First-principles data

| crystal | symmetry | method | remark | result |
|---|---|---|---|---|
| B2 Fe1 Hf2 | Cmmm | DFT-r2SCAN | - | cell volume 123.4 Å³; number of atoms in the cell 10; volume per atom 12.34 Å³ |
| Fe1 O6 Pb1 Te1 | P312 | PET-OMat-S (machine-learned potential) | doubtful: it relaxed to a cell whose proportions differ from the given one's by over 8% | cell volume (9 atoms) 122.1 Å³ |
| NaCl-type barium telluride | - | DFT-r2SCAN | - | cell volume 354.6 Å³; number of formula units Z 4; volume per atom 44.32 Å³ |
| Cl1 I1 K2 | R-3m | DFT-PBEsol | - | cell volume (hexagonal axes) 439.2 Å³; number of formula units Z 3 |
| bismuth niobate (BiNbO4) | P2/c | DFT-PBE | - | cell volume 163.4 Å³; number of atoms in the cell 12 |
| Zn2SnGeBi4 | I-4 | DFT-HSE06 | - | cell volume (16 atoms) 532.3 Å³; volume per atom 33.27 Å³ |
| Ge1 Si2 Sn1 | Fmm2 | PW91 | - | cell volume 420.3 Å³; number of formula units Z 4 |
| Hf2 Pt3 Ru3 | Pmmm | DFT-PBEsol | - | cell volume (Z = 1) 121.4 Å³ |
| V2TaNbC4 | P2/m | DFT-HSE06 | - | cell volume 79.12 Å³; number of formula units Z 1; volume per atom 9.890 Å³ |
| Au1 Cu4 | I4/m | DFT-r2SCAN | - | cell volume 127.4 Å³; number of atoms in the cell 10 |
| BP | Fmm2 | rev-vdW-DF2 | - | cell volume 131.1 Å³; number of formula units Z 4; volume per atom 16.38 Å³ |
| lithium metasilicate (Li2SiO3) | Cmc21 | r²SCAN+rVV10 | - | cell volume 231.6 Å³; number of atoms in the cell 24; volume per atom 9.650 Å³ |
| Ag1 Al1 Y1 | Imm2 | HSE12s | - | cell volume (12 atoms) 261.5 Å³ |
| Ge1 Si1 W1 | I4mm | DFT-PBE | - | cell volume 87.31 Å³; number of formula units Z 2 |
| dibarium ferrite (Ba2Fe2O5) | Pmna | r²SCAN+rVV10 | - | cell volume 255.4 Å³; number of formula units Z 2 |
| O6 Sb1 Sr2 V1 | P4/mmm | DFT-PBEsol | - | cell volume 125.6 Å³; number of formula units Z 1 |